{"compound": "SnNi2Y", "space_group": "P6_3/mmc, No. 194", "method": "r2SCAN", "Bader partial charge averaged over Y sites [e]": 1.68, "Bader partial charge averaged over Ni sites [e]": -0.75, "Bader partial charge averaged over Sn sites [e]": -0.18}
{"compound": "TlSrUBr6", "space_group": "P-31c", "method": "r²SCAN+U", "formation energy relative to the convex hull [meV atom⁻¹]": 38, "D_calc [g/cc]": 4.61}
{"compound": "Ag2CuLa8", "space_group": "C2/m, No. 12", "method": "r2SCAN", "4d orbital population per Ag atom (occupied states)": 9.7, "band center ε_4d − E_F of occupied Ag states [eV]": -5.16}
{"compound": "Cd6ZnMg3S2Te8", "space_group": "P1, No. 1", "method": "r2SCAN", "reciprocal of the direction-averaged inverse hole effective mass [mₑ]": 0.479, "enthalpy of mixing ΔH_mix from the Imm2 end members Mg2Cd3STe4 and Zn2Cd3STe4 [meV atom⁻¹]": 1.278}
{"compound": "Ag2SiAs2", "space_group": "I-42d, No. 122", "method": "r2SCAN", "remark": "has imaginary modes; without LO-TO splitting", "highest-frequency Γ mode without LO–TO splitting [cm-1]": 411}
{"compound": "BaAgScTe2Se", "space_group": "Cmcm", "method": "r²SCAN+rVV10", "average Bader volume per Ag atom [Å3]": 20.6, "average Bader volume per Ba atom [Å3]": 27.2, "average Bader volume per Sc atom [Å3]": 12.1, "average Bader volume per Te atom [Å3]": 40.1, "average Bader volume per Se atom [Å3]": 30.4}
{"compound": "Zn2HgCdS3Se", "space_group": "Cm, No. 8", "method": "RS-DDH", "calculated bandgap energy [eV]": 1.87}
{"compound": "ZnPt2Fe", "space_group": "P4/mmm, No. 123", "method": "PBEsol", "remark": "doubtful", "E_MCA (positive: easy axis, negative: easy plane) [meV atom⁻¹]": 0.070, "uniaxial magnetocrystalline anisotropy constant K_u (positive for easy axis) [MJ/m³]": 0.819, "orbital contribution to the magnetic moment of the most magnetic element [μB]": 0.066}